Calculated properties

- β-silicon carbide, defect pair of N at the C position and a vacancy on the C sublattice: hybrid DFT (HSE06) (remark: shallow levels aren't counted) highest stable charge 3 e, lowest stable charge -1 e